Simulation summary

Q: What does r2SCAN+rVV10 give for Na₂PdSb₂ (Cmcm, orthorhombic)?
A: The mass per unit volume is 5.03 g/cm³, the signed distance to the hull of all other phases (positive above) is 34 meV/atom and the cohesive energy of the solid is 2.91 eV atom⁻¹.

Q: What does r2SCAN meta-GGA give for LaBe₂H₇ (Cm, monoclinic)?
A: The mass per unit volume is 3.14 g/cm³, the signed distance to the hull of all other phases (positive above) is -11 meV/atom and the cohesive energy of the solid is 3.13 eV atom⁻¹.

Q: What does r2SCAN meta-GGA give for LiSrHF2 (P4/mmm)?
A: The mass per unit volume is 4.00 g/cm³, the signed distance to the hull of all other phases (positive above) is 43 meV/atom and the cohesive energy of the solid is 4.19 eV atom⁻¹.

Task: estimate the r2SCAN meta-GGA result for Ba₂GdBiO₆ (R-3, rhombohedral).
Answer: mass per unit volume 7.56 g/cm³, signed distance to the hull of all other phases (positive above) -87 meV/atom and cohesive energy of the solid 5.37 eV atom⁻¹

Q: What does r2SCAN meta-GGA give for Ba₂ZnS₃ (Cmc2₁, orthorhombic)?
A: The mass per unit volume is 4.46 g/cm³, the signed distance to the hull of all other phases (positive above) is 50 meV/atom and the cohesive energy of the solid is 4.31 eV atom⁻¹.
Experiment gives Ba2ZnS3 (orthorhombic, Pnma) a density of 4.52 g/cm³ (calculated from lattice parameters).

Q: What does r2SCAN meta-GGA give for SrMgBiSb (P4/nmm, tetragonal)?
A: The mass per unit volume is 5.86 g/cm³, the signed distance to the hull of all other phases (positive above) is 30 meV/atom, the cohesive energy of the solid is 2.91 eV atom⁻¹ and the total DOS at the Fermi energy is 0.22 per eV per atom.

Q: What does r2SCAN+rVV10 give for AgBI4 (I222)?
A: The mass per unit volume is 4.90 g/cm³ and the cohesive energy of the solid is 2.64 eV atom⁻¹.

Task: estimate the r2SCAN meta-GGA result for double perovskite tricalcium tungstate.
Answer: mass per unit volume 5.17 g/cm³, signed distance to the hull of all other phases (positive above) 8 meV/atom and cohesive energy of the solid 6.19 eV atom⁻¹

Q: What does r2SCAN meta-GGA give for Li2Cd2In (P4/mbm)?
A: The mass per unit volume is 5.89 g/cm³, the signed distance to the hull of all other phases (positive above) is 90 meV/atom, the cohesive energy of the solid is 1.74 eV atom⁻¹ and the total DOS at the Fermi energy is 0.28 per eV per atom.

Task: estimate the r2SCAN meta-GGA result for Na₆NHBr₂ (Fm-3m, cubic).
Answer: mass per unit volume 2.43 g/cm³, signed distance to the hull of all other phases (positive above) 162 meV/atom and cohesive energy of the solid 2.28 eV atom⁻¹

Task: estimate the r2SCAN meta-GGA result for Ti₃TaC₂N₂ (R-3m, rhombohedral).
Answer: mass per unit volume 7.76 g/cm³, signed distance to the hull of all other phases (positive above) 11 meV/atom, cohesive energy of the solid 7.26 eV atom⁻¹ and total DOS at the Fermi energy 0.35 per eV per atom

Q: What does r2SCAN meta-GGA give for Mg₂Ni₂H (P4/mmm, tetragonal)?
A: The mass per unit volume is 4.81 g/cm³, the signed distance to the hull of all other phases (positive above) is 49 meV/atom, the cohesive energy of the solid is 3.16 eV atom⁻¹ and the total DOS at the Fermi energy is 0.40 per eV per atom.

Q: What does r2SCAN meta-GGA give for Ba2La2Co4O11 (P4/mmm)?
A: The mass per unit volume is 6.70 g/cm³, the signed distance to the hull of all other phases (positive above) is 43 meV/atom, the cohesive energy of the solid is 5.55 eV atom⁻¹ and the total DOS at the Fermi energy is 0.30 per eV per atom.

Task: estimate the vdW-DF3-opt2 result for ordered SnSe₀.₅S₀.₅ (Pmn2₁, orthorhombic).
Answer: mass per unit volume 5.61 g/cm³ and signed distance to the hull of all other phases (positive above) 6 meV/atom

Task: estimate the r2SCAN meta-GGA result for TlSe-type KInS₂.
Answer: mass per unit volume 3.54 g/cm³, signed distance to the hull of all other phases (positive above) 25 meV/atom and cohesive energy of the solid 3.43 eV atom⁻¹

Task: estimate the r2SCAN+rVV10 result for LiInSe2 (R-3m).
Answer: mass per unit volume 5.45 g/cm³, signed distance to the hull of all other phases (positive above) 36 meV/atom and cohesive energy of the solid 3.41 eV atom⁻¹
Experimentally, LiInSe2 (orthorhombic, Pna21) has a density of 4.47 g/cm³.